- MnSiO₃ perovskite: r2SCAN+U unit cell volume (Z = 4) 172.8 Å³
- Al₄NPAs₂ in No. 6: MACE-MPA-0 (machine-learned potential) unit cell volume (8 atoms) 150.9 Å³
- Hg₂SnSiP₄ in No. 82: r2SCANh volume of the unit cell 368.8 Å³, number of atoms in the cell 16, volume per atom 23.05 Å³
- antifluorite Rb2O in Fm-3m: rev-vdW-DF2 volume of the conventional unit cell 307.9 Å³, number of atoms in the cell 12
- BiNiO2F in Cc: r²SCAN cell volume 255.2 Å³, number of formula units Z 4
- Ru₃Pt₂Ni in No. 156: SevenNet-l3i5 (machine-learned potential) unit cell volume 85.41 Å³, number of formula units Z 1, volume per atom 14.23 Å³
- VCrGaC in No. 164: GGA-PBEsol volume of the conventional unit cell 89.20 Å³, number of atoms in the cell 8
- Ba₂SnMo₂N₄ in No. 2: r²SCAN volume of the unit cell (Z = 4) 737.3 Å³, volume per atom 20.48 Å³
- Hf₂Ir₃CuSi₄ in No. 115: r²SCAN cell volume 152.8 Å³, number of formula units Z 1, volume per atom 15.28 Å³
- LaAuSi₂ in No. 166: r²SCAN unit cell volume (hexagonal axes) 248.4 Å³, number of atoms in the cell 12, volume per atom 20.70 Å³
- ZrPtSi in No. 62: SevenNet-l3i5 (machine-learned potential) cell volume V (12 atoms) 199.6 Å³
- breithauptite (NiSb) in P63/mmc: PET-OMat-S (machine-learned potential) unit cell volume (Z = 2) 69.93 Å³
- Ba2BiSbO6 in R-3: vdW-DF2 conventional cell volume (hexagonal axes, Z = 3) 510.1 Å³
- K₂PtSe₂ in No. 36: SevenNet-0 (machine-learned potential) volume of the unit cell 574.6 Å³, number of atoms in the cell 20, volume per atom 28.73 Å³
- ScBiSb2S3Te3 in Pm: PET-OMAD-S+D3(BJ) (machine-learned potential) unit cell volume 259.5 Å³, number of atoms in the cell 10
- PtNi7Ge4 in P-3m1: GGA-PBEsol cell volume V (Z = 1) 142.3 Å³
- Sb(SO₄)(OH)·H₂O in No. 14: r2SCAN+rVV10 unit cell volume (Z = 4) 464.6 Å³, volume per atom 10.56 Å³
- Cs₂P₂SO₅ in No. 44: PBEsol+D3(BJ) unit cell volume (Z = 2) 423.1 Å³
- Ba₃Sr₂Ti₅O₁₅ in No. 12: MS2 unit cell volume (50 atoms) 618.5 Å³
- Tl₂HfBr₄F₂ in No. 12: r2SCAN+rVV10 conventional cell volume (Z = 2) 477.4 Å³
- Ge₄TeSe₃ in No. 166: r2SCAN+rVV10 conventional cell volume (hexagonal axes) 1203 Å³, number of formula units Z 6, volume per atom 25.07 Å³
- CuP₂MoSe₆ in No. 5: rev-vdW-DF2 unit cell volume 452.1 Å³, number of formula units Z 2
- cubic SrF₂ in No. 225: GGA-PBEsol cell volume V (12 atoms) 190.9 Å³
- TiNbC in No. 166: rev-vdW-DF2 cell volume V (hexagonal axes) 246.2 Å³, number of atoms in the cell 18
- TlOsO₃ in No. 1: r²SCAN conventional cell volume (40 atoms) 558.4 Å³
- PbIBr in No. 156: rev-vdW-DF2 conventional cell volume (3 atoms) 116.4 Å³
- Cu: MEAM (force field) unit cell volume 47.17 Å³, number of atoms in the cell 4, volume per atom 11.79 Å³
- Bi in I4/mcm: r2SCAN+rVV10 cell volume V (32 atoms) 1027 Å³
- MnAg9Au2 in P4/mmm: GGA-PBEsol volume of the conventional unit cell 198.2 Å³, number of formula units Z 1
- WAu₆Sn in No. 123: GGA-PBEsol volume of the conventional unit cell (Z = 1) 140.7 Å³, volume per atom 17.59 Å³
- ZrTa₂C₃ in No. 71: r²SCAN conventional cell volume (Z = 2) 140.0 Å³, volume per atom 11.67 Å³
- Sr₁₂PdSn₅O₂₄ in No. 2: r2SCANh cell volume (42 atoms) 611.5 Å³